Computed values

| Compound | Space group | Functional | Result |
|---|---|---|---|
| ZnMg2SrF8 | Cmmm | r2SCAN shifted to the HSE06 gap | onset of direct absorption at 1 per μm 8.57 eV; theoretical onset above band gap 0.59 eV; onset of direct absorption at 10 per μm 9.32 eV; direct absorption at 589 nm 0.00 per μm; efficiency of an ideal solar cell 0.5 μm thick by direct absorption 0.0 % |
| Cs2Sn2Se2S | C2/m | r2SCAN+rVV10 | field gradient Vzz (Se) -18.3 ×10²¹ V/m²; field gradient's asymmetry (Se) 0.59; field gradient Vzz (S) 15.9 ×10²¹ V/m²; field gradient's asymmetry (S) 0.15; quadrupole coupling size (S) 26.6 MHz; highest NQR line (S) 13.4 MHz |